DFT results

formula, symmetry, system, theory, result
SiPCl, P3m1, -, "r2SCAN+rVV10, averaged at 300 K", ⟨m_h*⟩ 0.90 m0
InGaO3 II, -, P = 3 GPa, PBEsol, "min. optical phonon freq. at Γ (imag. as negative) 83.92 cm⁻¹; lattice thermal conductivity at 300 K, averaged over x, y and z 24.01 W/mK; lattice thermal conductivity perpendicular to the c axis at 300 K 24.53 W/mK; lattice thermal conductivity in the c direction at 300 K 22.97 W/mK; average lattice thermal conductivity of the isotopically pure crystal at 300 K 24.12 W/mK"